Computed values

1. LiInCl2 (Ima2): r2SCAN+rVV10 shifted to the HSE06 gap long-wavelength refractive index 2.06, electronic part of the relative permittivity (εel) 4.26, n at 589 nm 2.23, long-wavelength birefringence 0.232, Δn(589 nm) 0.434, νd 6.2
2. Ni(001) on a ZnF2(110) substrate: r2SCAN+rVV10 with HSE06 band edges n-type Schottky barrier 1.79 eV
3. rhombohedral indium monosulfide (R-3m): LDA lowest ω_opt(Γ) (< 0 if imaginary) 47.26 cm-1
4. monoclinic Pd8Pt2Zn (C2/m): r2SCAN plasma frequency 4.17 eV, rms Fermi velocity ⟨v_F²⟩^(1/2) 2.77 ×10⁵ m/s, resistivity–mean free path product (ρλ) 9.84 ×10⁻¹⁶ Ω m², lowest plasma frequency ωp 3.86 eV, largest principal value of ωp 4.44 eV, ρλ along the most favorable axis 8.60 ×10⁻¹⁶ Ω m²
5. orthorhombic CaIrP (Pmc21): r2SCAN formation energy -1.1 eV per atom
6. rhombohedral barium hexafluoroplatinate (R-3): r2SCAN energy above the convex hull 0.0 meV per atom, atomization energy per atom 4.30 eV per atom, density ρ 6.52 g/cm^3, ΔEf with SOC -2.694 eV per atom
7. tetragonal Sr2Ir3PdSi4 (P-4m2), 193Ir Mössbauer spectrum: r2SCAN ⟨δ⟩ relative to Ir metal 0.98 mm/s
8. rhombohedral La8Co3 (R-3): r2SCAN G-modulus 6.3 GPa, elastic modulus (E) 17.4 GPa, Poisson's ratio 0.39, density ρ 6.35 g/cm^3, bulk modulus (K) 24.7 GPa, A^U 1.5
9. monoclinic LaBi3Se6 (P21/m): r2SCAN+rVV10 bulk modulus B 40 GPa
10. orthorhombic PtPO2F6 (Cmmm): rVV10 formation energy -1.4 eV per atom
11. orthorhombic PbGeO4 (Pnc2): SCAN (remark: doubtful: it includes the strain energy of another functional's geometry) E_mix (ref. PbO2 and GeO2, both Pbcn) 78.78 meV per atom
12. MgNi2O4 (Cm): HSE06 theoretical single-spin-channel band gap 2.22 eV
13. tetragonal PdPtAu6 (P4/mmm): r2SCAN Pd-4d N(EF) per eV per Pd atom 0.25, Pt-5d N(EF) per eV per Pt atom 0.33, Au-5d N(EF) per eV per Au atom 0.15
14. tetragonal TaZn2Ga4 (I4/mmm): r2SCAN reflectivity at 450 nm 49 %, reflectivity at 550 nm 46 %, reflectivity at 633 nm 39 %, reflectivity at 650 nm 42 %
15. cubic V6NiSb (Pm-3): r2SCAN 400–700 nm absorption cross section per volume of a sphere in water in the small-particle limit 12 μm²/μm³, 700–1350 nm absorption cross section per volume of a sphere in water in the small-particle limit 2.5 μm²/μm³
16. monoclinic dicalcium silicate (P21/c), (0 1 0) surface plane, terminated by Ca over O, O, Ca and O, from the bulk band edges: r2SCAN surface ionization potential (IP) 5.1 eV
17. Na2Co(NO3)4 (P21/c): r2SCAN+U Js 0.15 T
18. film of AlInAs2(100) [zincblende (110)] on CuAlTe2(110): r2SCAN+rVV10 work of separation (WoS) 1.38 J m⁻², closest atomic contact across the interface 2.35 Å, interface dipole energy 0.05 eV
19. orthorhombic CrGe2 (Pnma): r2SCAN plasma frequency 3.39 eV, rms Fermi velocity ⟨v_F²⟩^(1/2) 4.63 ×10⁵ m/s, resistivity–mean free path product (ρλ) 20.3 ×10⁻¹⁶ Ω m², lowest plasma frequency ωp 1.71 eV, largest principal value of ωp 5.20 eV, ρλ along the most favorable axis 8.87 ×10⁻¹⁶ Ω m²
20. hexagonal InVSe2 (P-6m2): HSE06 electronic density of states near the Fermi level (within about 0.2 eV) 0.392 states/eV per atom, avg. Fermi velocity vF 4.615 10⁵ m/s, G_VRH 27.83 GPa, VRH-averaged elastic modulus E 70.75 GPa, elastic constant C11 129.2 GPa, elastic constant C12 39.63 GPa
21. Fm-3m CoSi2(110) on Immm K2PtS2(011): r2SCAN+rVV10 minimum distance across the interface d_min 2.46 Å, interface dipole potential 3.00 eV
22. tetragonal Hf4VIn3 (P4/mmm): r2SCAN + SOC magnetocrystalline anisotropy constant 1.95 MJ/m³, E_MCA 2.0 meV per magnetic atom
23. a-O-Si-Ca-Mg (20 at.% Si, 10 at.% Ca and 10 at.% Mg, balance O), chromium replacing magnesium, average over sites, Fermi level at the valence band maximum, μ_Cr from bcc Cr and μ_Mg from hcp Mg: r2SCAN (remark: the same calculation in HSE06 failed its lab check; a learned potential made the glass) defect formation enthalpy in charge state +3 0.76 eV, defect formation enthalpy in charge state +2 0.08 eV, defect formation enthalpy in charge state +1 0.42 eV, defect formation enthalpy in charge state 0 2.72 eV, defect formation enthalpy in charge state -1 6.99 eV
24. triclinic MnGa2TeSe3 (P1): r2SCAN+rVV10 shifted to the HSE06 gap long-wavelength refractive index 2.65, electronic part of the relative permittivity (εel) 7.00, n at 589 nm 2.91, long-wavelength birefringence 0.032, Δn(589 nm) 0.055, lowest photon energy with direct absorption coefficient α_dir ≥ 1 μm⁻¹ 2.57 eV
25. rhombohedral Fe4CoAl2 (R-3m): r2SCAN theoretical energy band gap 0.0 eV
26. monoclinic Rb3K2NaI6 (C2/m): r2SCAN+rVV10 magnitude of CQ(Na) 0.102 MHz, highest-frequency Na NQR line 0.056 MHz
27. ZrTi5C4 (P3m1): r2SCAN density ρ 4.888 g/cm^3, mean nearest-neighbour distance 2.119 Å, length of lattice vector a 3.108 Å, unit-cell parameter c 15.38 Å, mean distance between the zirconium site and the 3 closest atoms 2.202 Å
28. LiSi2N3 (Cmc21): r2SCAN theoretical Kane energy at the minimum direct band gap 0.86 eV
29. InSiP3 (Pnma), holes: HSE06 + SOC Seebeck coefficient (1e+18 cm⁻³ doping, 600 K) 365 uV/K, Seebeck coefficient (1e+19 cm⁻³ doping, 600 K) 338 uV/K, Seebeck coefficient (1e+20 cm⁻³ doping, 600 K) 152 uV/K
30. monoclinic SrLaMgTaO6 (Pc), absolute temperature 600 K: r2SCAN median mean free path of heat-carrying phonons 29 nm, median heat-carrier speed 3.1 km s⁻¹, median heat-carrier lifetime 6.2 ps
31. orthorhombic HfTaIr (Pmmn): r2SCAN ρλ product along the least favorable axis 25.1 ×10⁻¹⁶ Ω m²
32. rhombohedral MnTeF2 (R-3m): r2SCAN+U+rVV10 average volume of manganese atoms by Bader partitioning 10.4 Å^3, average volume of tellurium atoms by Bader partitioning 39.5 Å^3, average volume of fluorine atoms by Bader partitioning 16.1 Å^3